Calculated properties

1. ordered Ta₀.₅Nb₀.₅As₀.₅P₀.₅ (space group P1, triclinic), neutral P-on-As antisite defect (PAs) (next to 2 Nb and 4 Ta), 24-atom cell, μi = μi(pure element): PET-OMat-S (machine-learned potential) formation enthalpy -0.70 eV
2. GaAlN2 (space group I-42d), neutral N vacancy, N-rich: r²SCAN formation enthalpy 5.08 eV
3. calcium magnesium zinc fluoride CaMgZnF₆ (space group P-31c, trigonal), neutral vacancy on the Ca sublattice (VCa), Ca-rich chemical potentials: r²SCAN formation enthalpy 14.48 eV
4. intermetallic Ru₃CuAl₄ (space group P4/mmm, tetragonal), neutral interstitial O (Oᵢ), 32-atom cell, μi = μi(pure element): HSE06 (remark: doubtful: it includes the strain energy of another functional's geometry) formation enthalpy -0.93 eV
5. Zr4Ni2N (space group Fd-3m), neutral N vacancy, N-rich: r²SCAN formation enthalpy 4.63 eV
6. ordered Ga₀.₅Al₁.₅O₃ (space group P-1, triclinic), neutral vacancy on the O sublattice (VO), Wyckoff position 2i (0.26, 0.51, 0.0), O-rich limit: r²SCAN formation enthalpy 5.44 eV
7. delafossite CuInO2 (space group R-3m), neutral O vacancy, O-rich: r²SCAN formation enthalpy 4.16 eV
8. In7P3As4 (space group Imm2), neutral As-on-In antisite (site 2 of 4), 28-atom cell, from the pure elements: optPBE-vdW (remark: doubtful: it includes the strain energy of another functional's geometry) formation enthalpy 1.55 eV
9. yttrium zirconium nitride Y₃Zr₂N₄ (space group P-3m1, trigonal), neutral vacancy on the N sublattice (VN) (site 2 of 2), 36-atom cell, μi = μi(pure element): PET-OMAD-S (machine-learned potential) formation enthalpy 3.92 eV
10. intermetallic Ir₂Zn₂Al (space group I4/mmm, tetragonal), neutral vacancy on the Zn sublattice (VZn), Zn-rich chemical potentials: r²SCAN formation enthalpy 1.40 eV
11. hilgardite-1A (Ca₂H₂B₅O₁₀Cl) (space group P1, triclinic), neutral vacancy on the O sublattice (VO) (site 2 of 10), 40-atom cell, μi = μi(pure element): HSE06 (remark: doubtful: it includes the strain energy of another functional's geometry) formation enthalpy 6.27 eV
12. sodium magnesium copper fluoride NaMgCuF₆ (space group P312, trigonal), neutral interstitial H (Hᵢ), 27-atom cell, μi = μi(pure element): r²SCAN formation enthalpy -1.40 eV
13. Heusler Pd₂MnIn, neutral vacancy on the In sublattice (VIn), In-rich chemical potentials: r²SCAN formation enthalpy 2.43 eV
14. ordered Hf₀.₂Ti₀.₈Te₂ (space group P-3m1, trigonal), neutral vacancy on the Te sublattice (VTe) (site 5 of 5), 45-atom cell, μi = μi(pure element): MACE-MPA-0 (machine-learned potential) (remark: doubtful: it includes the strain energy of another functional's geometry) formation enthalpy 1.82 eV
15. calcium palladium fluoride CaPdF₄ (space group I4/mcm, tetragonal), neutral vacancy on the Ca sublattice (VCa), Ca-rich chemical potentials: r²SCAN formation enthalpy 10.18 eV
16. CuCoO₂ delafossite, neutral vacancy on the O sublattice (VO), O-rich chemical potentials: r²SCAN formation enthalpy 4.17 eV
17. Nb2CuZn3 (space group P63/mmc), neutral Cu vacancy, 36-atom cell, from the pure elements: PBEsol formation enthalpy 1.80 eV
18. antiperovskite La₃AlN, neutral vacancy on the N sublattice (VN), N-rich chemical potentials: r²SCAN+rVV10 formation enthalpy 4.18 eV
19. Ga₂BAs₃ (space group I-4m2, tetragonal), neutral As-on-B antisite defect (AsB), 54-atom cell, μi = μi(pure element): PBEsol (remark: doubtful) formation enthalpy 0.06 eV
20. calcium tin bismuth oxide Ca₂SnBiO₆ (space group R3, rhombohedral), neutral Bi-on-Ca antisite defect (BiCa) (site 2 of 2), 30-atom cell, μi = μi(pure element): PBEsol formation enthalpy 3.42 eV
21. gadolinium titanium oxide Gd₂TiO₅ (space group Pnma, orthorhombic), neutral vacancy on the Ti sublattice (VTi), Ti-rich chemical potentials: r²SCAN formation enthalpy 14.32 eV
22. Pb₆SSe₂Te₃ (space group P3m1, trigonal), neutral Se-on-Te antisite defect (SeTe) (site 1 of 3), 36-atom cell, μi = μi(pure element): WC (remark: doubtful: it includes the strain energy of another functional's geometry) formation enthalpy -0.29 eV
23. calcium titanium nitride CaTi₄N₆ (space group Cmcm, orthorhombic), neutral vacancy on the N sublattice (VN), N-rich chemical potentials: r²SCAN formation enthalpy 0.09 eV
24. ordered Mg₀.₂₅Cd₀.₇₅Se₀.₅Te₀.₅ (space group P3m1, trigonal), neutral Te interstitial (Teᵢ), 48-atom cell, μi = μi(pure element): PBEsol formation enthalpy 1.30 eV
25. intermetallic LaRu (space group P6₃/mmc, hexagonal), neutral interstitial C (Cᵢ), 32-atom cell, μi = μi(pure element): LDA (remark: doubtful: it includes the strain energy of another functional's geometry) formation enthalpy 0.67 eV
26. Zn2SiSe4 (space group I-42m), neutral Se vacancy, Se-rich: HSE06 formation enthalpy 2.74 eV
27. SrCu₂GeS₄ (space group P3₂21, trigonal), neutral vacancy on the S sublattice (VS) (site 1 of 2), 24-atom cell, μi = μi(pure element): r²SCAN formation enthalpy 2.20 eV
28. MgZn₅SeTe₅ (space group P3m1, trigonal), neutral Zn interstitial (Znᵢ), 36-atom cell, μi = μi(pure element): HSE06 (remark: doubtful: it includes the strain energy of another functional's geometry) formation enthalpy 2.24 eV
29. Ga₃AlN₃P (space group P3m1, trigonal), neutral vacancy on the N sublattice (VN) (site 2 of 6), 48-atom cell, μi = μi(pure element): r²SCAN+D4 formation enthalpy 6.14 eV
30. ordered Mg₀.₅Cd₀.₅S₀.₅Te₀.₅ (space group Pmm2, orthorhombic), neutral S-on-Te antisite defect (STe), 32-atom cell, μi = μi(pure element): optB88-vdW (remark: doubtful: it includes the strain energy of another functional's geometry) formation enthalpy -1.12 eV
31. Rh2PdSi2 (space group P4/mbm), neutral C interstitial, 30-atom cell, from the pure elements: LDA (remark: doubtful: it includes the strain energy of another functional's geometry) formation enthalpy 3.12 eV
32. orthorhombic GdVO₃, neutral vacancy on the Gd sublattice (v_{Gd}), Gd-rich chemical potentials: r²SCAN+U formation enthalpy 6.81 eV